Computed values

Task: estimate the r2SCAN meta-GGA result for ZrTiBi [I4/mmm, No. 139].
Answer: net moment per formula unit 0.00 μB

Task: estimate the r2SCAN+rVV10 result for Cr₃Pt₅ [Cmmm, No. 65].
Answer: net moment per formula unit 10.21 μB

Q: What does r2SCAN+SOC give for Ca₂Fe₂OS₂F₂ [I4/mmm, No. 139] (remark: another spin order may be lower)?
A: The net moment per formula unit is 8.00 μB.

Q: What does r2SCAN meta-GGA give for LaSc₂Ge₃ [P1̄, No. 2]?
A: The net moment per formula unit is 0.00 μB.

Q: What does r2SCAN meta-GGA give for CaRhAu [Imma, No. 74]?
A: The net moment per formula unit is 0.00 μB.

Q: What does DFT (PBE) give for V₂MoB₄ [Immm, No. 71]?
A: The net moment per formula unit is 0.00 μB.

Q: What does DFT (PBE) give for Fe₂CoPd [Amm2, No. 38] (remark: another spin order may be lower)?
A: The net moment per formula unit is 7.58 μB.

Task: estimate the r2SCAN meta-GGA result for Ba2ScIrO6 [Fm-3m].
Answer: net moment per formula unit 2.0 μB

Task: estimate the DFT (PBEsol) result for LuGa₂ [Imma, No. 74].
Answer: net moment per formula unit 0.00 μB

Task: estimate the r2SCAN meta-GGA result for NaMoO₂ [P1̄, No. 2].
Answer: net moment per formula unit 0.00 μB

Q: What does r2SCAN+rVV10 give for Co₂Ag₃Al₃ [P4/mmm, No. 123] (remark: another spin order may be lower)?
A: The net moment per formula unit is 2.1 μB.

Q: What does r2SCAN+U give for Ca₂Ti₃O₈ [C2/m, No. 12]?
A: The net moment per formula unit is 0.00 μB.

Q: What does LDA+U give for FeBiO₄ [Cmmm, No. 65] (remark: other calculations of this phase find no net moment)?
A: The net moment per formula unit is 4.99 μB.

Q: What does r2SCAN meta-GGA give for LiNi₂O₄ [P2/m, No. 10] (remark: the magnetic order is undecided)?
A: The net moment per formula unit is 1.00 μB.

Q: What does r2SCAN+rVV10 give for Sn₂CuO₃ [P2₁/m, No. 11]?
A: The net moment per formula unit is 0.34 μB.

Q: What does r2SCAN meta-GGA give for Sc₄PtCd [F4̄3m, No. 216]?
A: The net moment per formula unit is 1.35 μB.

Task: estimate the r2SCAN meta-GGA result for SmPdIn [P6̄2m, No. 189] (remark: 4f moments left out).
Answer: net moment per formula unit 0.00 μB

Task: estimate the MS2 result for Ba₂RuTaO₆ [P4/mmm, No. 123] (remark: another spin order may be lower).
Answer: net moment per formula unit 1.10 μB

Q: What does r2SCAN+rVV10 give for InSb₃Te₆ [P2₁/m, No. 11]?
A: The net moment per formula unit is 0.00 μB.

Q: What does r2SCAN+U give for CsKCoO₃ [P2₁/m, No. 11]?
A: The net moment per formula unit is 0.00 μB.

Task: estimate the r2SCAN meta-GGA result for Ag₃HfF₉ [Cc, No. 9].
Answer: net moment per formula unit 0.00 μB

Task: estimate the HSE06 hybrid DFT result for SrLaCuS₃ [Pnma, No. 62].
Answer: net moment per formula unit 0.00 μB

Task: estimate the SCAN+rVV10 result for LiBa2Fe2N3 [C2/c].
Answer: net moment per formula unit 0.00 μB

Task: estimate the r2SCAN meta-GGA result for Pt₈Ga [I4/mmm, No. 139].
Answer: net moment per formula unit 0.00 μB